YNi2B2C (space group I4/mmm) (-3% biaxial strain in the (001) plane) was studied in PBE, where its density of states N(E) averaged over approximately EF ± 0.2 eV equals 0.486 states/eV per atom, its total energy per atom referenced to zero strain equals 19.88 meV per atom and its half-trace of the in-plane stress tensor (compression negative) equals -10.72 GPa.

Within rSCAN, ScAg2 (space group I4/mmm) is found to have a density of states N(E) averaged over approximately EF ± 0.2 eV of 0.365 states/eV per atom and a ⟨vF⟩ of 5.478 10⁵ m/s.

A free-standing 2D crystal of CoI2 (two layers, turned 180°, I over a deeper I) was studied in rev-vdW-DF2, where its density of states N(E) averaged over approximately EF ± 0.2 eV equals 0.854 states/eV per atom, its spin polarization P close to the Fermi level equals 98.42 % and its largest on-site spin moment equals 0.902 μB.

Within r2SCAN, Ta2WCN2 (space group P3m1) is found to have a density of states N(E) averaged over approximately EF ± 0.2 eV of 0.077 states/eV per atom, a G_Hill of 259.3 GPa, a Young's modulus (Voigt–Reuss–Hill average) of 630.0 GPa, a C11 of 680.2 GPa, a C12 of 228.8 GPa and a C13 of 156.0 GPa.

Within PBEsol, D022 NbAl3 (space group I4/mmm) (at 15 GPa) (remark: doubtful) is found to have a density of states N(E) averaged over approximately EF ± 0.2 eV of 0.114 states/eV per atom and a ρλ along the c-axis of 81.19 10⁻¹⁶ Ω m².

TiMo (space group Pm-3m) was studied in LDA, where its density of states N(E) averaged over approximately EF ± 0.2 eV equals 1.603 states/eV per atom and its ⟨vF⟩ equals 4.440 10⁵ m/s.

AlB2-type MoB2 (at 10 GPa) was studied in PBE, where its density of states N(E) averaged over approximately EF ± 0.2 eV equals 0.479 states/eV per atom and its ⟨vF⟩ equals 6.611 10⁵ m/s.

Within PBE, Mo (111) (6.4 Å film) is found to have a density of states N(E) averaged over approximately EF ± 0.2 eV of 1.087 states/eV per atom.

Within PBEsol, CuAl2 (space group Fm-3m) (on the lattice of AuAl2) is found to have a density of states N(E) averaged over approximately EF ± 0.2 eV of 0.322 states/eV per atom, a ⟨vF⟩ of 10.73 10⁵ m/s, a ħω_p (directional average) of 7.658 eV and a ρ0λ averaged over transport directions of 9.818 10⁻¹⁶ Ω m².

TaIrCo2 (space group P4/mmm) was studied in optB88-vdW, where its density of states N(E) averaged over approximately EF ± 0.2 eV equals 0.814 states/eV per atom and its ⟨vF⟩ equals 3.092 10⁵ m/s.

Cu (space group Fm-3m) was studied in r2SCAN, where its density of states N(E) averaged over approximately EF ± 0.2 eV equals 0.283 states/eV per atom and its ⟨vF⟩ equals 11.52 10⁵ m/s.

D022 VNi3 was studied in LDA, where its density of states N(E) averaged over approximately EF ± 0.2 eV equals 0.634 states/eV per atom and its ⟨vF⟩ equals 2.851 10⁵ m/s.

MoZr3N4 (space group P-6m2) was studied in r2SCAN, where its density of states N(E) averaged over approximately EF ± 0.2 eV equals 0.507 states/eV per atom, its G_Hill equals 128.5 GPa, its Young's modulus (Voigt–Reuss–Hill average) equals 333.2 GPa, its C11 equals 467.5 GPa, its C12 equals 174.6 GPa and its C13 equals 170.2 GPa.

Nb2SiAs (space group P6_3/mmc) was studied in PBEsol, where its density of states N(E) averaged over approximately EF ± 0.2 eV equals 0.407 states/eV per atom, its G_Hill equals 84.68 GPa, its Young's modulus (Voigt–Reuss–Hill average) equals 216.8 GPa, its C11 equals 229.9 GPa, its C12 equals 114.8 GPa and its C13 equals 134.8 GPa.

Within PBE, Pd2GeBi (space group Cm) (+0.5% uniaxial strain along [100]) is found to have a density of states N(E) averaged over approximately EF ± 0.2 eV of 0.354 states/eV per atom, a total energy per atom referenced to zero strain of 0.072 meV per atom and a uniaxial stress (+ tensile, − compressive) of 0.286 GPa.

Ti2RuAl (space group P4/mmm) (on the lattice of Ti2RuCu) was studied in PBE+SOC, where its density of states N(E) averaged over approximately EF ± 0.2 eV equals 0.874 states/eV per atom and its ⟨vF⟩ equals 2.364 10⁵ m/s.